Calculated properties

chalcopyrite AgGaTe2(110) with a tetragonal CdSnAs2(110) overlayer was studied in r2SCAN+rVV10, where its ideal work of separation equals 1.07 J/m2, its smallest atom-to-atom distance between the two slabs equals 2.42 angstrom and its potential energy step across the interfacial dipole layer equals -0.04 eV.

tetragonal Ca2AuAl7 [#115] was studied in r²SCAN, where its DOS at E_F equals 0.20 per eV per atom.

A vacancy on the fluorine sublattice in orthorhombic aluminium trifluoride (AlF3) [#63] (Wyckoff site 8g, x = 0.22, y = 0.73, z = 0.25) was studied in r2SCAN with HSE06 band edges, where its ZPL energy for hole capture by the 0 charge state equals 7.23 eV, its d_FC (hole capture, initial charge state 0) equals 2.87 eV, its mean phonon energy ħω for hole capture at q = 0 equals 60 meV, its HR factor S, lower limit (h⁺ capture, charge state 0) equals 48.0, its classical barrier ΔE_b for non-radiative hole capture in the 0 charge state equals 1.65 eV and its PL band maximum ħω_max for radiative capture of a VBM hole in charge state 0 equals 4.36 eV.

β-KBiP2Se6 was studied in r2SCAN+rVV10, where its one-dimensional rms displacement of K atoms at 0 K equals 0.069 angstrom, its one-dimensional rms displacement of Bi atoms at 0 K equals 0.043 angstrom, its one-dimensional rms displacement of P atoms at 0 K equals 0.048 angstrom and its one-dimensional rms displacement of Se atoms at 0 K equals 0.049 angstrom.

Within r²SCAN, the Mössbauer signal from 119Sn nuclei in hexagonal MgCuSn [#186] is found to have an isomer shift at Sn nuclei (CaSnO3 or SnO2 standard) of 1.86 mm/s, a ΔE_Q(Sn) of -0.17 mm/s, an EFG V_zz (Sn) of 2.04 ×10²¹ V/m² and an asymmetry parameter η of the Sn EFG tensor of 0.00.

Within r²SCAN, orthorhombic Ce3AuS6 [#36] is found to have an energy above hull (E_hull) of 70 meV/atom, an E_coh per atom of 5.11 eV atom⁻¹, a D_calc of 5.63 g/cm3 and a formation energy with SOC of -1.808 eV atom⁻¹.

Within r2SCAN+rVV10, cubic zinc monoselenide (ZnSe) [#225] is found to have a theoretical E_g of 0.0 eV. In the lab, ZnSe (F-43m) shows a band gap of 2.6 eV (0 K).

Within r²SCAN, orthorhombic Hf3Ga3Al [#63] is found to have a worst-axis resistivity scaling figure of merit ρ_0 × λ of 19.0 ×10⁻¹⁶ Ω m².

B11 ZrAg was studied in r²SCAN, where its ħω_p equals 4.5 eV, its square root of the mean-square Fermi velocity equals 0.53 ×10⁶ m/s, its logarithmic average phonon frequency ω_log equals 14 meV, its root-mean-square phonon energy ħω_2 weighted by electron–phonon coupling equals 17 meV, its λ⟨(ħω)²⟩ equals 80 meV² and its phonon energy at which the cumulative electron-phonon coupling λ(ω) reaches half its total equals 15 meV.

Within r2SCAN+rVV10 with HSE06 band edges, hexagonal PbI2(0001) [4H polytype]/hexagonal MoS2(0001) is found to have a valence band offset (film relative to the substrate) of -0.841 eV and a conduction band offset (film relative to the substrate) of -0.0885 eV.

hexagonal YMn2Al9 [#191] was studied in r²SCAN, where its volume equals 16 Å3/atom.

tetragonal RhAg4 [#87] was studied in PBEsol, where its lowest zone-center optical phonon frequency (negative if imaginary) equals 115.0 1/cm.

Within r2SCAN+rVV10 shifted to the HSE06 gap, tetragonal Ba4SbSe2Br [#139] is found to have a theoretical optical absorption onset relative to E_g of 0.10 eV, a lowest photon energy with direct absorption coefficient α_dir ≥ 10 μm⁻¹ of 2.44 eV, an absorption coefficient at 589 nm from direct transitions of 8.4 per μm and an ideal solar conversion efficiency of a 0.5 micron thick PV cell without phonon-assisted absorption of 29.6 %.

A carbon interstitial in wurtzite-stannite Cu2HgGeS4 [#31] was studied in r2SCAN, against HSE06's band edges, where its donor ionization energy equals 1.04 eV and its deepest defect transition level, from the nearer of the VBM and CBM equals 0.15 eV.

orthorhombic ZrTi5Co6 [#65] was studied in r²SCAN, where its plasma frequency ω_p equals 4.04 eV, its rms electron group velocity at E_F equals 3.92 ×10⁵ m/s, its ρλ equals 12.6 ×10⁻¹⁶ Ω m², its minimum plasma frequency equals 3.91 eV, its Drude plasma energy (maximum over directions) equals 4.12 eV and its figure of merit ρλ along the optimal transport axis equals 12.1 ×10⁻¹⁶ Ω m².

Within r2SCAN shifted to the HSE06 gap, monoclinic Sr2LaSbO6 [#14] is found to have a refractive index in the long-wavelength limit of 1.88, an ion-clamped dielectric constant of 3.55, a real part of the complex refractive index at 589 nm of 1.91, a long-wavelength refractive-index anisotropy of 0.015, a birefringence (λ = 589 nm) of 0.016 and a ν_d of 45.